Calculated properties

Hg2Mo5O16 [P2/c] was studied in r2SCAN, where its formation energy relative to the convex hull equals 19 meV/atom, its cohesive energy per atom equals 5.08 eV/atom, its ρ equals 5.53 g/cm3 and its formation energy per atom including spin-orbit coupling equals -1.840 eV/atom.
Hg3Ta2(SO4)F10 [No. 43] was studied in r2SCAN+rVV10, where its formation energy relative to the convex hull equals 0.0 meV/atom, its cohesive energy per atom equals 4.61 eV/atom, its ρ equals 6.67 g/cm3 and its formation energy per atom including spin-orbit coupling equals -2.487 eV/atom.
LiH3F4 [R-3c] was studied in r2SCAN, where its formation energy relative to the convex hull equals 7 meV/atom, its cohesive energy per atom equals 3.56 eV/atom and its ρ equals 2.20 g/cm3.
Within r2SCAN+U, CaNiSi4O10 [No. 3] is found to have a formation energy relative to the convex hull of 59 meV/atom and a ρ of 3.02 g/cm3.
EuCO2Cl [C2/m] was studied in r2SCAN, where its formation energy relative to the convex hull equals 48 meV/atom, its cohesive energy per atom equals 5.57 eV/atom and its ρ equals 4.95 g/cm3.
Within r2SCAN+rVV10, C21H14BrFO2S [No. 2] is found to have a formation energy relative to the convex hull of 246 meV/atom, a cohesive energy per atom of 5.24 eV/atom and a ρ of 1.72 g/cm3.
Within r2SCAN+rVV10, C14H19NO5 [No. 1] is found to have a formation energy relative to the convex hull of 184 meV/atom, a cohesive energy per atom of 4.71 eV/atom and a ρ of 1.37 g/cm3.
MgFe3Cr2V(PO4)6 [No. 1] was studied in r2SCAN+U, where its formation energy relative to the convex hull equals 99 meV/atom and its ρ equals 3.40 g/cm3.
Within r2SCAN+U+rVV10, Tl2MnI2Br2 [C2/m] is found to have a formation energy relative to the convex hull of 56 meV/atom, a ρ of 5.98 g/cm3 and a formation energy per atom including spin-orbit coupling of -0.844 eV/atom.
Within r2SCAN+rVV10, RbAl(NH2)4 [No. 85] is found to have a formation energy relative to the convex hull of 0.0 meV/atom, a cohesive energy per atom of 3.63 eV/atom and a ρ of 2.26 g/cm3.
Within r2SCAN+rVV10, CsCrP2Se7 [No. 5] is found to have a formation energy relative to the convex hull of 0.0 meV/atom, a cohesive energy per atom of 3.32 eV/atom and a ρ of 4.23 g/cm3.
Within r2SCAN+U+rVV10, Mn2IBrCl2 [No. 160] is found to have a formation energy relative to the convex hull of 35 meV/atom, a ρ of 4.04 g/cm3 and a formation energy per atom including spin-orbit coupling of -1.303 eV/atom.
hexagonal TlNiF3 [No. 194] was studied in r2SCAN+U, where its formation energy relative to the convex hull equals 0.0 meV/atom, its ρ equals 7.49 g/cm3 and its formation energy per atom including spin-orbit coupling equals -2.135 eV/atom.
Within r2SCAN, K2LiInP2 [No. 64] is found to have a formation energy relative to the convex hull of 0.0 meV/atom, a cohesive energy per atom of 2.74 eV/atom and a ρ of 2.91 g/cm3.
Within r2SCAN, NaZnHP2O7 [P-1] is found to have a formation energy relative to the convex hull of 0.0 meV/atom, a cohesive energy per atom of 4.78 eV/atom and a ρ of 3.39 g/cm3.
Within r2SCAN+rVV10, Cs2AgHCl6 [No. 136] is found to have a formation energy relative to the convex hull of 32 meV/atom, a cohesive energy per atom of 2.81 eV/atom and a ρ of 3.52 g/cm3.
Within r2SCAN, BaGdAuS3 [No. 63] is found to have a formation energy relative to the convex hull of 59 meV/atom, a cohesive energy per atom of 4.88 eV/atom, a ρ of 6.62 g/cm3 and a formation energy per atom including spin-orbit coupling of -1.822 eV/atom.
Within r2SCAN+rVV10, AgBSe2 [No. 15] is found to have a formation energy relative to the convex hull of 86 meV/atom, a cohesive energy per atom of 3.80 eV/atom and a ρ of 5.84 g/cm3.
K2Mg2S3 [No. 15] was studied in r2SCAN+rVV10, where its formation energy relative to the convex hull equals 5 meV/atom, its cohesive energy per atom equals 3.67 eV/atom and its ρ equals 2.10 g/cm3.
Y2MgSe4 [Fd-3m] was studied in r2SCAN+rVV10, where its formation energy relative to the convex hull equals 7 meV/atom, its cohesive energy per atom equals 5.02 eV/atom and its ρ equals 4.42 g/cm3.
BaTeSe2 [No. 10] was studied in r2SCAN+rVV10, where its formation energy relative to the convex hull equals 95 meV/atom, its cohesive energy per atom equals 3.68 eV/atom, its ρ equals 5.81 g/cm3 and its formation energy per atom including spin-orbit coupling equals -1.148 eV/atom.
AcBiO4 [No. 14] was studied in r2SCAN, where its formation energy relative to the convex hull equals 0.0 meV/atom, its cohesive energy per atom equals 5.03 eV/atom, its ρ equals 8.78 g/cm3 and its formation energy per atom including spin-orbit coupling equals -2.086 eV/atom.
Within r2SCAN, BiGaHfO5 [C2/c] is found to have a formation energy relative to the convex hull of 80 meV/atom, a cohesive energy per atom of 5.62 eV/atom, a ρ of 8.21 g/cm3 and a formation energy per atom including spin-orbit coupling of -2.343 eV/atom.
LiAgZnF6 [No. 102] was studied in r2SCAN, where its formation energy relative to the convex hull equals 29 meV/atom, its cohesive energy per atom equals 3.34 eV/atom and its ρ equals 4.62 g/cm3.